Computed values

Li4Si4Y3 (No. 71) | r2SCAN | fraction of incident solar radiation absorbed by a flat surface 53 % | plasmonic quality factor −ε_1/ε_2 at 300 nm 0.00 | reflectivity at 300 nm 42 % | T_vis (daylight, 10 nm thick film) 27 % | polarization-dependent reflectance difference (300 nm) 13 points
α-titanium, +1.5% (0001) biaxial strain | r2SCAN | basal-plane ρλ 12.38 10⁻¹⁶ Ω m² | c-axis resistivity–mean free path product 10.92 10⁻¹⁶ Ω m² | ΔE vs. the undeformed cell 5.214 meV/atom | direction-averaged in-plane stress σ_ip (positive for tension) 3.114 GPa